* B2Al3N3P2 (R3m): SevenNet-0 (machine-learned potential) volume of the conventional unit cell (hexagonal axes) 329.6 Å³, number of formula units Z 3
* CaAl₂O₄ (P6₃22, hexagonal): r²SCAN+rVV10 volume of the conventional unit cell 184.4 Å³, number of formula units Z 2
* La₃HfSb₅ (P6₃/mcm, hexagonal): r²SCAN+rVV10 volume of the conventional unit cell 509.4 Å³, number of atoms in the cell 18, volume per atom 28.30 Å³
* InAu2BiSb2 (R3m): DFT-PBE volume of the conventional unit cell (hexagonal axes, Z = 3) 491.0 Å³
* β-LiRhO₂: DFT-r2SCAN volume of the conventional unit cell (64 atoms) 609.2 Å³, volume per atom 9.519 Å³
* CoCuAg₈ (Cmmm, orthorhombic): EAM (force field) (remark: not the ground state) volume of the conventional unit cell (Z = 2) 322.1 Å³
* Pb₂CdS₃ (Immm, orthorhombic): PET-MAD-S 1.6 (machine-learned potential) volume of the conventional unit cell 294.2 Å³, number of atoms in the cell 12
* WS₂ (P6₃/mmc, hexagonal): DFT (LDA) volume of the conventional unit cell 103.0 Å³, number of formula units Z 2